Simulation summary

When Nb6C5O (C2/m) is calculated with r2SCAN, the cell volume (Z = 2) is 272.2 Å³ and the volume per atom is 11.34 Å³.
We ran r2SCAN on Li2ScGaS4 (I-4, #82) and found that its cell volume V is 344.4 Å³ and its number of atoms in the cell is 16.